Rb2LiScCl6 (Fm-3m)
functional: r²SCAN+rVV10
formation energy: -2.4 eV/atom

Fe–Si–B metallic glass (62 at.% Fe, 12 at.% Si and 26 at.% B)
functional: r2SCAN
remark: a learned potential made the glass
harmonic heat capacity at 500 K: 0.566 J/g·K
harmonic heat capacity at 600 K: 0.579 J/g·K

Cu3ScS3 (R-3), conduction electrons
functional: HSE06 + spin-orbit coupling
peak thermoelectric power factor per relaxation time at 300 K: 16 ×10¹⁰ W/(m K² s)
peak thermoelectric power factor per relaxation time at 600 K: 33 ×10¹⁰ W/(m K² s)
peak thermoelectric power factor per relaxation time at 900 K: 44 ×10¹⁰ W/(m K² s)

HfP2Se6 (R3), at 300 K
functional: r²SCAN+rVV10
median v_g (heat carriers, lowest-κ direction): 1.2 km s⁻¹
median phonon lifetime (heat-carrying modes, minimum-κ direction): 46 ps